Calculated properties

[r2SCAN] V₃Mo₃Sn₂ [R32, #155]: ρ(300 K) = 60 micro-ohm cm
[PBEsol + spin-orbit coupling] ThCu₂ [P6/mmm, #191]: ρ(300 K) = 31 micro-ohm cm